Computed values

KIr₄As₃ (space group P4/mmm) was studied in DFT (r2SCAN), where its unit-cell volume equals 153.4 Å³, its number of atoms in the cell equals 8 and its volume per atom equals 19.18 Å³.